[r2SCAN] Sc₄AsS₂ in Cmcm: energy above hull = 11 meV/atom, cohesive energy = 5.23 eV/atom, states at Fermi level = 0.54 per eV per atom, unenhanced Sommerfeld coefficient = 8.96 mJ/(mol K²), density = 3.94 g/cm³
[r2SCAN+rVV10] amorphous Si₀.₆₇Al₀.₃₃O₀.₄₈₅N₀.₉ (remark: a learned potential made the glass): vibrational entropy at 300 K = 1.36 k_B per atom, zero-point energy = 105 meV/atom
[r2SCAN] Ag₂ZrTi₂S₆ in P-31m: energy above hull = 62 meV/atom, cohesive energy = 4.75 eV/atom, states at Fermi level = 0.45 per eV per atom, unenhanced Sommerfeld coefficient = 11.6 mJ/(mol K²), density = 4.59 g/cm³
[r2SCAN] Zn(IO₃)₂ in P2₁: isochoric heat capacity (50 K) = 42.3 J/(mol K), isochoric heat capacity (100 K) = 91.8 J/(mol K), isochoric heat capacity (200 K) = 146.7 J/(mol K), isochoric heat capacity (298 K) = 175.5 J/(mol K), isochoric heat capacity (600 K) = 207.9 J/(mol K), isochoric heat capacity (1000 K) = 217.8 J/(mol K)
[r2SCAN+rVV10] amorphous 35.3La₂O₃–33.1SiO₂–23ZrO₂–8.6Sc₂O₃ (mol%) (remark: a learned potential made the glass): vibrational entropy at 300 K = 2.55 k_B per atom, zero-point energy = 68.2 meV/atom
[r2SCAN] Ag₃SnCl₂F₆ in C2/m: isochoric heat capacity (50 K) = 103 J/(mol K), isochoric heat capacity (100 K) = 178 J/(mol K), isochoric heat capacity (200 K) = 244 J/(mol K), isochoric heat capacity (298 K) = 269 J/(mol K), isochoric heat capacity (600 K) = 290 J/(mol K), isochoric heat capacity (1000 K) = 296 J/(mol K)
[PBEsol+DMFT] Ba2IrRhNb2F2 in P-4m2, on the lattice of Ba2IrRhSb2F2: electronic heat capacity coefficient γ = 25.640 mJ/(mol K²)
[PBEsol+DMFT] WMn₂Pt in P4/mmm: electronic heat capacity coefficient γ = 27.652 mJ/(mol K²)
[r2SCAN] Sc₆AgZn₅ in Cmmm: energy above hull = 3 meV/atom, cohesive energy = 3.25 eV/atom, states at Fermi level = 0.73 per eV per atom, unenhanced Sommerfeld coefficient = 20.8 mJ/(mol K²), density = 5.20 g/cm³
[r2SCAN] Er₂MgGe₂ in P4/mbm: energy above hull = 0.0 meV/atom, states at Fermi level = 0.25 per eV per atom, unenhanced Sommerfeld coefficient = 2.90 mJ/(mol K²), density = 7.76 g/cm³
[r2SCAN] SrMg₂Al₂ in I4/mmm: energy above hull = 30 meV/atom, cohesive energy = 2.63 eV/atom, states at Fermi level = 0.51 per eV per atom, unenhanced Sommerfeld coefficient = 6.00 mJ/(mol K²), density = 2.45 g/cm³
[r2SCAN] V3Mn2Al2 in R-3m: cohesive energy = 4.27 eV/atom, states at Fermi level = 0.22 per eV per atom, unenhanced Sommerfeld coefficient = 3.64 mJ/(mol K²), density = 5.51 g/cm³
[r2SCAN] amorphous Ni₅₄Ti₂₇Hf₁₉ (remark: a learned potential made the glass): vibrational entropy at 300 K = 4.07 k_B per atom, zero-point energy = 31.3 meV/atom
[PBEsol+DMFT] Ti2WB2 in P4/mbm: electronic heat capacity coefficient γ = 5.545 mJ/(mol K²)
[r2SCAN] PdPt₆B₃ in P1: energy above hull = 67 meV/atom, cohesive energy = 5.89 eV/atom, states at Fermi level = 0.37 per eV per atom, unenhanced Sommerfeld coefficient = 8.8 mJ/(mol K²), density = 15.98 g/cm³, formation energy with spin-orbit coupling = -0.179 eV/atom
[r2SCAN] Y₂Au₄InAl₃ in P-4m2: energy above hull = 34 meV/atom, cohesive energy = 4.23 eV/atom, states at Fermi level = 0.45 per eV per atom, unenhanced Sommerfeld coefficient = 10.7 mJ/(mol K²), density = 9.50 g/cm³, formation energy with spin-orbit coupling = -0.751 eV/atom